DFT results

Cu2CdSnSeS3 [Cm, #8] was studied in r²SCAN, where its avg. on-site spring constant k of Cu equals 55 N/m, its avg. on-site spring constant k of Cd equals 90 N/m, its avg. on-site spring constant k of Sn equals 196 N/m, its avg. on-site spring constant k of Se equals 127 N/m and its avg. on-site spring constant k of S equals 134 N/m. Within r²SCAN, Cu2GaF6 [Pnnm, #58] is found to have an avg. on-site spring constant k of Cu of 121 N/m, an avg. on-site spring constant k of Ga of 336 N/m and an avg. on-site spring constant k of F of 111 N/m. CuMg2InS4 [I-42m, #121] was studied in r²SCAN, where its avg. on-site spring constant k of Cu equals 50 N/m, its avg. on-site spring constant k of Mg equals 114 N/m, its avg. on-site spring constant k of In equals 161 N/m and its avg. on-site spring constant k of S equals 136 N/m. Ba2PtTiO6 [Fm-3m, #225] was studied in r²SCAN, where its avg. on-site spring constant k of Ba equals 134 N/m, its avg. on-site spring constant k of Pt equals 565 N/m, its avg. on-site spring constant k of Ti equals 248 N/m and its avg. on-site spring constant k of O equals 176 N/m.